Simulation summary

| Formula | Symmetry | System | Functional | Result | experimental value |
|---|---|---|---|---|---|
| rocksalt LaS | - | - | DFT-PBEsol | a-axis length 5.805 Å; crystal density 5.805 g/cm³; average nearest-neighbour interatomic distance 2.903 Å; shortest La–neighbor distance in the first coordination shell 2.903 Å; distance from La to its farthest first-shell neighbor 2.903 Å | a = 5.84 Å (rock-salt), density 5.75 g/cm³ (293 K) |
| α-quartz SiO$_{2}$ | - | biaxially strained by +1% in the (0001) plane | DFT-PBEsol | a-axis length 5.008 Å; lattice parameter c 5.446 Å; crystal density 2.530 g/cm³; average nearest-neighbour interatomic distance 1.621 Å; shortest Si–neighbor distance in the first coordination shell 1.621 Å; distance from Si to its farthest first-shell neighbor 1.624 Å | unstrained SiO2 (quartz, P3121): a = 4.9, c = 5.39 Å; unstrained SiO2 (β-quartz (low-temperature, trigonal), P3121): density 2.65 g/cm³ (298 K) |
| cubic CdSe | F$\bar{4}$3m | biaxially strained by +0.8% in the (111) plane | DFT-PBEsol | a-axis length 6.108 Å; crystal density 5.579 g/cm³; average nearest-neighbour interatomic distance 2.641 Å; shortest Cd–neighbor distance in the first coordination shell 2.641 Å; distance from Cd to its farthest first-shell neighbor 2.646 Å; out-of-plane strain normal to (111) -0.721 % | unstrained CdSe (cubic, F-43m): a = 6.05 Å (300 K); unstrained CdSe (sphalerite, F-43m): density 5.674 g/cm³ |
| ordered W$_{0.5}$Mo$_{0.5}$S$_{0.5}$Te$_{1.5}$ | P3m1 | biaxially strained by +1.2% in the (0001) plane | rev-vdW-DF2 | a-axis length 3.481 Å; lattice parameter c 13.54 Å; crystal density 8.116 g/cm³; average nearest-neighbour interatomic distance 2.644 Å; shortest Mo–neighbor distance in the first coordination shell 2.471 Å; distance from Mo to its farthest first-shell neighbor 2.741 Å | - |
| Ti2ZrCN2 | P3m1 | +2% uniaxial strain along [1-100] | DFT (r2SCAN) | a-axis length 3.160 Å; lattice parameter c 7.566 Å; crystal density 5.830 g/cm³; average nearest-neighbour interatomic distance 2.171 Å; shortest C–neighbor distance in the first coordination shell 2.161 Å; distance from C to its farthest first-shell neighbor 2.277 Å | - |
| AuIn$_{2}$ | Fm$\bar{3}$m | at 4 GPa | DFT-PBEsol | a-axis length 6.427 Å; crystal density 10.67 g/cm³; average nearest-neighbour interatomic distance 2.783 Å; shortest In–neighbor distance in the first coordination shell 2.783 Å; distance from In to its farthest first-shell neighbor 2.783 Å; ΔV/V$_{0}$ -4.811 % | AuIn2 (CaF2 type, Fm-3m) at ambient pressure: a = 6.51 Å; AuIn2 (Fm-3m) at ambient pressure: density 10.3 g/cm³ |
| ordered Mg$_{0.5}$Zn$_{0.5}$O | P3m1 | biaxially strained by +2% in the (0001) plane | DFT-PBEsol | a-axis length 3.331 Å; lattice parameter c 4.984 Å; crystal density 4.220 g/cm³; average nearest-neighbour interatomic distance 1.985 Å; shortest Zn–neighbor distance in the first coordination shell 1.990 Å; distance from Zn to its farthest first-shell neighbor 1.992 Å | - |
| TiMoN$_{2}$ | Imm2 | biaxially strained by -1.6% in the (001) plane | DFT (r2SCAN) | a-axis length 2.757 Å; lattice constant b 2.766 Å; lattice parameter c 10.04 Å; crystal density 7.450 g/cm³; average nearest-neighbour interatomic distance 2.127 Å; shortest Ti–neighbor distance in the first coordination shell 2.113 Å | - |